formula, space group, method, result
Fe3Ge, Pm-3m, PBEsol+DMFT, linear specific heat coefficient γ 136.16 mJ/(mol K²)
BiInTe2, R-3m, GGA-PBEsol, wavenumber of the lowest-lying optical phonon at the Brillouin zone centre (negative if imaginary) 56.23 1/cm; coefficient of linear expansion at room temperature averaged over the three principal axes 18.10 10⁻⁶/K; Grüneisen coefficient at a temperature of 300 K 1.615; Cp (300 K) 101.20 J/(mol K); S at 298.15 K 209.12 J/(mol K)
NbZn15, P-6m2, r²SCAN, E_hull 61 meV per atom; atomisation energy per atom 1.78 eV/atom; N(EF) 0.40 per eV per atom; γ_bare 15.2 mJ/(mol K²); ρ 7.67 g/cm3
Hf2NbGe6, C222, r²SCAN, E_hull 50 meV per atom; atomisation energy per atom 5.11 eV/atom; N(EF) 0.27 per eV per atom; γ_bare 5.76 mJ/(mol K²); ρ 9.58 g/cm3; formation energy with SOC -0.396 eV/atom